{"formula": "rhombohedral ordered Zr0.5Ti0.5O2", "sg": "No. 166", "xc": "DFT-PBEsol", "volume of the conventional unit cell (hexagonal axes, 18 atoms) [Å³]": 179.1}
{"formula": "hexagonal ordered Sn0.5Si0.5O2", "sg": "No. 186", "xc": "DFT-r2SCAN", "volume of the conventional unit cell (12 atoms) [Å³]": 266.4}
{"formula": "K-phase YSiO2N", "sg": "No. 15", "xc": "DFT-r2SCAN", "volume of the conventional unit cell (Z = 24) [Å³]": 1559, "volume per atom [Å³]": 12.99}
{"formula": "cubic Mg4TeSe3", "sg": "No. 215", "xc": "PET-OMat-S (machine-learned potential)", "volume of the conventional unit cell [Å³]": 229.8, "number of formula units Z": 1}
{"formula": "orthorhombic GaNi2Gd", "sg": "No. 33", "xc": "DFT-r2SCAN", "volume of the conventional unit cell (Z = 4) [Å³]": 255.5, "volume per atom [Å³]": 15.97}
{"formula": "Ba3MgIr2O9", "sg": "P-3m1", "xc": "DFT-r2SCAN", "volume of the conventional unit cell (15 atoms) [Å³]": 197.2, "volume per atom [Å³]": 13.15}
{"formula": "rhombohedral ZnMg4S5", "sg": "No. 160", "xc": "DFT-r2SCAN", "volume of the conventional unit cell (hexagonal axes) [Å³]": 661.2, "number of formula units Z": 3, "volume per atom [Å³]": 22.04}
{"formula": "rhombohedral BiIn2AgI6", "sg": "No. 146", "xc": "DFT-r2SCAN", "volume of the conventional unit cell (hexagonal axes, 30 atoms) [Å³]": 1257}
{"formula": "KCuU2V2O12", "sg": "Pc", "xc": "DFT-r2SCAN", "volume of the conventional unit cell [Å³]": 577.4, "number of atoms in the cell": 36, "volume per atom [Å³]": 16.04}
{"formula": "tetragonal ordered Mg0.5Zn0.5O", "sg": "No. 123", "xc": "PET-OMAD-S+D3(BJ) (machine-learned potential)", "volume of the conventional unit cell (4 atoms) [Å³]": 37.36}
{"formula": "monoclinic Mo4Nb3", "sg": "No. 12", "xc": "MACE-MPA-0 (machine-learned potential)", "volume of the conventional unit cell [Å³]": 232.6, "number of atoms in the cell": 14, "volume per atom [Å³]": 16.62}
{"formula": "fluorite-type CoSi2", "xc": "DFT-PBE", "volume of the conventional unit cell [Å³]": 153.9, "number of atoms in the cell": 12}
{"formula": "B4 MgO", "xc": "rigid-ion Morse (force field)", "volume of the conventional unit cell (Z = 2) [Å³]": 48.24, "volume per atom [Å³]": 12.06}
{"formula": "monoclinic Ga3FeZr3", "sg": "No. 12", "xc": "DFT-r2SCAN", "volume of the conventional unit cell (Z = 4) [Å³]": 507.9, "volume per atom [Å³]": 18.14}
{"formula": "TaIrCo2", "sg": "P4/mmm", "xc": "PET-MAD-S 1.6 (machine-learned potential)", "volume of the conventional unit cell [Å³]": 51.53, "number of formula units Z": 1}
{"formula": "tetragonal ZnBeCo4Mn2", "sg": "No. 123", "xc": "DFT-r2SCAN", "volume of the conventional unit cell (Z = 1) [Å³]": 87.52}